At the EAM (force field) level, MgPd2 (Pnma) (remark: doubtful: it relaxed to a cell whose proportions differ from the given one's by over 8%) shows a volume of the unit cell of 199.5 Å³ and a number of formula units Z of 4.
According to r²SCAN+D3(BJ), TiSHCl (R3m) has a volume of the unit cell (hexagonal axes, 12 atoms) of 174.6 Å³.
At the r²SCAN level, 1T-chromium ditelluride shows a volume of the unit cell (3 atoms) of 80.37 Å³ and a volume per atom of 26.79 Å³.
At the SevenNet-0+D3(BJ) (machine-learned potential) level, W$_2$S$_3$Se (Cm) shows a volume of the unit cell of 215.3 Å³ and a number of formula units Z of 2.
At the GGA-PBEsol level, face-centered cubic palladium shows a volume of the unit cell of 58.46 Å³ and a number of atoms in the cell of 4.
At the PET-OMAD-S (machine-learned potential) level, Ta$_2$Si$_6$C$_7$Ge (R3m) shows a volume of the unit cell (hexagonal axes, Z = 3) of 588.1 Å³ and a volume per atom of 12.25 Å³.
At the r²SCAN level, In$_2$O$_3$ (indium oxide) (C2/m) shows a volume of the unit cell of 265.4 Å³ and a number of formula units Z of 4.
At the r²SCAN level, Ta4TiPt3 (Cmmm) shows a volume of the unit cell of 264.9 Å³, a number of atoms in the cell of 16 and a volume per atom of 16.56 Å³.
At the r²SCAN+rVV10 level, Ti$_3$Ag (Pm-3m) shows a volume of the unit cell of 68.68 Å³ and a number of atoms in the cell of 4.
According to GGA-PBEsol, Cr$_2$AlAs (P2$_1$) has a volume of the unit cell (Z = 2) of 104.3 Å³.
According to MACE-MPA-0 (machine-learned potential), NiRhF$_6$ (P312) has a volume of the unit cell of 96.29 Å³ and a number of atoms in the cell of 8.
At the GGA-PBEsol level, CsC$_2$N$_3$ (cesium dicyanamide) (P1) shows a volume of the unit cell of 287.3 Å³ and a number of atoms in the cell of 18.
According to MACE-MPA-0 (machine-learned potential), MgFeO$_2$ (Pmmm) (remark: doubtful) has a volume of the unit cell of 42.47 Å³, a number of atoms in the cell of 4 and a volume per atom of 10.62 Å³.
According to rVV10, IrSF (P3m1) has a volume of the unit cell of 47.52 Å³ and a number of atoms in the cell of 3.
According to WC, La$_2$PtNi$_3$ (R-3m) has a volume of the unit cell (hexagonal axes, Z = 3) of 304.5 Å³ and a volume per atom of 16.92 Å³.
According to MACE-MPA-0 (machine-learned potential), CdZn$_5$O$_6$ (R3) has a volume of the unit cell (hexagonal axes, 36 atoms) of 470.7 Å³.